Simulation summary

Cd2Hg3Zn3Te8 [P3m1] / optPBE-vdW / unit cell volume: 550.7 Å³ / number of formula units Z: 1
Be₃MgCd₂Se₆ [#5] / DFT (LDA) / cell volume: 504.7 Å³ / number of formula units Z: 2
ordered In₀.₄Ga₀.₄Al₀.₂As [#160] / r2SCAN+D3(BJ)+SOC / unit cell volume (hexagonal axes): 739.7 Å³ / number of atoms in the cell: 30
Y₄RuCu₂Zn [#166] / MACE-MPA-0 (machine-learned potential) / unit cell volume (hexagonal axes): 511.7 Å³ / number of atoms in the cell: 24
AgGaSnSe₄ [#82] / DFT-r2SCAN / unit cell volume: 384.7 Å³ / number of formula units Z: 2
HgAl₂Te₄ [#82] / r2SCAN+rVV10 / conventional cell volume: 449.8 Å³ / number of atoms in the cell: 14 / volume per atom: 32.13 Å³
WIrTiAl [#216] / DFT-HSE06 / unit cell volume: 239.0 Å³ / number of formula units Z: 4 / volume per atom: 14.94 Å³
CaV₂Ga₄ [#139] / DFT-r2SCAN / unit-cell volume: 227.2 Å³ / number of formula units Z: 2